First-principles data

| formula | space group | theory | result |
|---|---|---|---|
| RbBi2IF6 | Imm2 | HSE | calculated minimum direct band gap 4.52 eV |
| orthorhombic Al2TeS2 | Cmc2_1 | r2SCAN+rVV10 | calculated density 3.23 g/cm³; atomization energy per atom 4.20 eV per atom |
| cubic Li2RhAs | F-43m | GGA-PBE | calculated density 6.00 g/cm³; E_compound − E_competing phases 83 meV atom⁻¹; atomization energy per atom 3.52 eV per atom; D(EF) 0.51 per eV per atom |
| rhombohedral KYO2 | R-3m | r²SCAN | magnetic moment per atom 0.00 μ_B/atom |